{"formula": "La6RuIr2Pd intermetallic", "sg": "R3, No. 146", "xc": "r²SCAN", "resistivity times mean free path along worst axis [×10⁻¹⁶ Ω m²]": 38.5}
{"formula": "Sr3Co2CmO8", "sg": "Cm", "xc": "r2SCAN+U", "resistivity times mean free path along worst axis [×10⁻¹⁶ Ω m²]": 646, "spin polarisation of current [%]": 100}